Na₃Sc₂PaTe₆ (C2/m) by r2SCAN+rVV10 -> magnetic moment 0.16 μB per atom